First-principles data

According to PBEsol, Ni5Pt3(110) surface [P4/mmm] (5.6 Å film) has a surface formation energy of 2.5 J m⁻².

According to r2SCAN, the (01-1) surface of KZn8GaAl10S24 [P1] has a surface formation energy of 0.6 J m⁻².

At the r2SCAN level, low-temperature phase manganese bismuthide(10-10) surface [P63/mmc] (Bi-terminated, with 2 Mn beneath) shows a surface formation energy of 0.6 J m⁻².

According to r2SCAN, orthorhombic YMO(100) surface has a surface formation energy of 1.1 J m⁻².